Simulation summary

Q: What does hybrid DFT (HSE06) give for a Be-for-In substitution next to a Zn-for-In substitution in InP (remark: shallow levels aren't counted)?
A: The min. stable charge state is -2 e.

Q: What does DFT-PBEsol give for Nb2SbAu9 (space group P-3m1)?
A: The arithmetic mean of the Voigt and Reuss shear moduli is 7.88 GPa, the Hill-averaged Young's modulus is 23.25 GPa, the C11 is 171.4 GPa, the C12 is 145.5 GPa, the C13 is 148.1 GPa and the C33 is 183.0 GPa.

Task: estimate the r2SCAN+rVV10 result for hexagonal CaP(10-10)/zircon-type HfSiO4(101).
Answer: ideal work of separation 1.86 J/m², shortest nearest-neighbor distance across the interface 2.22 Å and interface dipole (ID) 0.39 eV

Task: estimate the N12 result for LaHgS2 (space group Pmma).
Answer: lowest optical-branch frequency at the BZ center (negative for an imaginary mode) -184.7 cm^-1